Computed values

* YbHg2 (P6/mmm, No. 191): r2SCAN meta-GGA energy above the ground-state hull 0.0 meV atom⁻¹, cohesion energy 1.50 eV/atom, D(EF) 0.73 per eV per atom, γ_bare 5.16 mJ/(mol K²), D_calc 13.08 g/cc, ΔEf with SOC -0.591 eV/atom
* Y3AgS (Pnma, No. 62): r2SCAN+rVV10 energy above the ground-state hull 34 meV atom⁻¹, cohesion energy 4.89 eV/atom, D(EF) 0.56 per eV per atom, γ_bare 6.55 mJ/(mol K²), D_calc 5.35 g/cc
* Ru4Zn3 (I4/mmm): r2SCAN meta-GGA energy above the ground-state hull 52 meV atom⁻¹, cohesion energy 4.28 eV/atom, D(EF) 0.59 per eV per atom, γ_bare 9.66 mJ/(mol K²), D_calc 10.51 g/cc
* YSc7 (Immm): r2SCAN meta-GGA energy above the ground-state hull 51 meV atom⁻¹, cohesion energy 3.99 eV/atom, D(EF) 0.90 per eV per atom, γ_bare 17.04 mJ/(mol K²), D_calc 3.21 g/cc
* Eu2Au6Al3 (R-3c, No. 167): r2SCAN meta-GGA energy above the ground-state hull 0.0 meV atom⁻¹, cohesion energy 3.96 eV/atom, D(EF) 0.56 per eV per atom, γ_bare 14.4 mJ/(mol K²), D_calc 11.75 g/cc, ΔEf with SOC -0.742 eV/atom
* Zr2Ni4GaAl (P-3m1, No. 164): r2SCAN meta-GGA energy above the ground-state hull 0.0 meV atom⁻¹, cohesion energy 5.18 eV/atom, D(EF) 0.68 per eV per atom, γ_bare 12.80 mJ/(mol K²), D_calc 7.40 g/cc
* VCr2Pd9 (P4/mmm, No. 123): r2SCAN meta-GGA energy above the ground-state hull 2 meV atom⁻¹, cohesion energy 4.24 eV/atom, D(EF) 1.03 per eV per atom, γ_bare 29.2 mJ/(mol K²), D_calc 10.47 g/cc
* Mg5Ir2 (P63/mmc, No. 194): r2SCAN meta-GGA energy above the ground-state hull 8 meV atom⁻¹, cohesion energy 3.61 eV/atom, D(EF) 0.38 per eV per atom, γ_bare 6.30 mJ/(mol K²), D_calc 6.67 g/cc, ΔEf with SOC -0.331 eV/atom
* Ca2Rh5Ga4 (Fmmm, No. 69): r2SCAN meta-GGA energy above the ground-state hull 54 meV atom⁻¹, cohesion energy 4.57 eV/atom, D(EF) 0.55 per eV per atom, γ_bare 14.2 mJ/(mol K²), D_calc 7.25 g/cc
* BaSn4 (I4/mmm, No. 139): r2SCAN meta-GGA energy above the ground-state hull 91 meV atom⁻¹, cohesion energy 3.34 eV/atom, D(EF) 0.43 per eV per atom, γ_bare 5.05 mJ/(mol K²), D_calc 6.24 g/cc, ΔEf with SOC -0.327 eV/atom
* K2Pu2Br7 (Cmmm, No. 65): r2SCAN+rVV10 energy above the ground-state hull 36 meV atom⁻¹, cohesion energy 3.71 eV/atom, D(EF) 0.78 per eV per atom, γ_bare 20.1 mJ/(mol K²), D_calc 4.82 g/cc, ΔEf with SOC -1.878 eV/atom
* Ti3Nb2In (P4/mmm, No. 123): r2SCAN meta-GGA energy above the ground-state hull 39 meV atom⁻¹, cohesion energy 4.98 eV/atom, D(EF) 0.71 per eV per atom, γ_bare 10.08 mJ/(mol K²), D_calc 6.72 g/cc
* Ca6MgNi2 (Immm, No. 71): r2SCAN meta-GGA energy above the ground-state hull 45 meV atom⁻¹, cohesion energy 2.65 eV/atom, D(EF) 0.74 per eV per atom, γ_bare 15.66 mJ/(mol K²), D_calc 2.37 g/cc
* Cr4Ir5Zn (P4/mmm, No. 123): r2SCAN meta-GGA energy above the ground-state hull 17 meV atom⁻¹, cohesion energy 5.35 eV/atom, D(EF) 0.96 per eV per atom, γ_bare 22.6 mJ/(mol K²), D_calc 15.07 g/cc, ΔEf with SOC -0.241 eV/atom
* Mg2Ir3PdSn4 (P-4m2): r2SCAN meta-GGA energy above the ground-state hull 235 meV atom⁻¹, cohesion energy 4.39 eV/atom, D(EF) 0.39 per eV per atom, γ_bare 9.2 mJ/(mol K²), D_calc 9.80 g/cc, ΔEf with SOC -0.176 eV/atom
* ScMgCo4B4 (P4/mmm, No. 123): r2SCAN meta-GGA energy above the ground-state hull 21 meV atom⁻¹, cohesion energy 5.32 eV/atom, D(EF) 0.45 per eV per atom, γ_bare 10.7 mJ/(mol K²), D_calc 5.86 g/cc